Task: estimate the r²SCAN+rVV10 result for P2 Sn1 Zn1 (R-3m).
Answer: conventional cell volume (hexagonal axes) 1072 Å³ and number of formula units Z 12

Q: What does PET-MAD-S 1.6 (machine-learned potential) give for C2 Cr3 N1 (P-62m)?
A: The conventional cell volume is 48.74 Å³, the number of formula units Z is 1 and the volume per atom is 8.124 Å³.

Q: What does PET-MAD-S 1.6+D3(BJ) (machine-learned potential) give for Ca4I5Cl3 (Cm)?
A: The conventional cell volume is 861.1 Å³ and the number of formula units Z is 2.

Q: What does RPBE+D3 give for PbSnPAs (R3m)?
A: The conventional cell volume (hexagonal axes, 12 atoms) is 405.2 Å³.

Task: estimate the r²SCAN+rVV10 result for Au1 Sn1 Te1 (Pca2<sub>1</sub>).
Answer: conventional cell volume (Z = 4) 309.7 Å³

Q: What does DFT (PBEsol) give for Br4 Cd1 I2 In1 Tl1 (C2)?
A: The conventional cell volume (Z = 2) is 643.3 Å³.

Task: estimate the DFT (PBEsol) result for Co2 Cu1 Ni1 (I4/mmm).
Answer: conventional cell volume (Z = 2) 85.02 Å³

Q: What does DFT (PBE) give for Co1 Cu1 Mn1 Pb1 (F-43m)?
A: The conventional cell volume is 241.5 Å³ and the number of atoms in the cell is 16.

Q: What does r²SCAN+rVV10 give for spinel HgIn<sub>2</sub>S<sub>4</sub>?
A: The conventional cell volume (Z = 8) is 1293 Å³.

Q: What does PET-OMAD-S (machine-learned potential) give for antifluorite Mg<sub>2</sub>Si?
A: The conventional cell volume (12 atoms) is 252.7 Å³.

Task: estimate the r2SCAN meta-GGA result for B3 Li1 (P4/mbm).
Answer: conventional cell volume (16 atoms) 147.2 Å³

Task: estimate the PET-MAD-S 1.6 (machine-learned potential) result for B1 InN.
Answer: conventional cell volume (8 atoms) 100.7 Å³